Computed values

Crystal, Symmetry, Theory, Remark, "Energy of mixing ΔE_mix (reference states: ScZrGe2As2 and ScZrSi2As2, both in space group P4mm) [meV per atom]"
Sc2Zr2Si3GeAs4, Fmm2, HSE12s, doubtful: the cell and its end members may not have kept one structure, 2.920